First-principles data

Crystal, Space group, Case, Method, Calculated band gap [eV]
Mg2LaInSi(100) slab, I4mm, film thickness 4.4 Å, DFT-r2SCAN, 0.00
YOsO4, Pc, -, DFT-HSE06, 2.14
B3As2Sb, Imm2, biaxially strained by -1.2% in the (010) plane, DFT (LDA), 0.66
ordered Mg0.5Zn0.5S0.25Te0.5Se0.25, Pm, using the Cd2Zn2STe2Se cell parameters, r2SCAN+SOC, 1.13
La2PdPtGe2N2, P-4m2, -, DFT-HSE06, 0.00
TiCoAl(001) slab, Cmcm, film thickness 4.0 Å, DFT-HSE06, 0.00
BaVF6, P-1, -, GW (G₀W₀@r2SCAN), 3.85
Pd7As, Fm-3m, -, DFT-r2SCAN, 0.00